First-principles data

Within r²SCAN, BaCu2GeS4 (space group I-42m) is found to have a unit cell volume of 343.0 Å³, a number of atoms in the cell of 16 and a volume per atom of 21.44 Å³. alpha-PbSnF4 was studied in r²SCAN, where its unit cell volume equals 195.1 Å³, its number of formula units Z equals 2 and its volume per atom equals 16.26 Å³. Ta4WMn5 (space group P4/mmm) was studied in GGA-PBEsol, where its volume of the conventional unit cell equals 136.8 Å³ and its number of formula units Z equals 1. Within r²SCAN, BeMoO4 (space group #82) is found to have a unit-cell volume of 229.3 Å³, a number of atoms in the cell of 12 and a volume per atom of 19.11 Å³. Within GGA-PBEsol, Ti7Si4 (space group R-3m) is found to have a cell volume (hexagonal axes) of 502.2 Å³, a number of formula units Z of 3 and a volume per atom of 15.22 Å³. La8AgAuAl2 (space group #139) was studied in BEEF-vdW, where its unit-cell volume (Z = 2) equals 739.0 Å³. Within mBEEF, VPd2Zn (space group P4/mmm) is found to have a conventional cell volume (4 atoms) of 55.51 Å³. Y8AsPS4 (space group Amm2) was studied in MACE-MPA-0 (machine-learned potential), where its volume of the conventional unit cell (28 atoms) equals 655.9 Å³. LaSbSc2O6 (space group R32) was studied in MACE-MPA-0 (machine-learned potential), where its volume of the unit cell (hexagonal axes) equals 402.7 Å³ and its number of atoms in the cell equals 30. Nb3MoN4 (space group #187) was studied in CHGNet 0.3.0 (machine-learned potential), where its unit cell volume equals 85.23 Å³, its number of formula units Z equals 1 and its volume per atom equals 10.65 Å³. cubic Laves phase ZrV2 was studied in revTPSS, where its cell volume V (Z = 8) equals 387.6 Å³. Heusler Ru2HfSn (space group #225) was studied in vdW-DF-cx, where its conventional cell volume equals 259.2 Å³ and its number of formula units Z equals 4.